When Ti_Zr in melt-quenched amorphous O66.67Zr16.67Si16.67 (mean over sites) is calculated with hybrid DFT (HSE06) (remark: this method failed its lab check; a learned potential made the glass; the carrier often lies away from the defect), the transition level above valence band (-1/-2) is 5.31 eV and the transition level below conduction band (-1/-2) is 0.26 eV.
We ran DFT (r2SCAN) on Ce on La's site in amorphous La2Si2O7 (mean over sites) (remark: the same calculation in HSE06 failed its lab check; a learned potential made the glass) and found that its transition level above valence band (+1/0) is 1.84 eV and its transition level above valence band (0/-1) is 4.29 eV.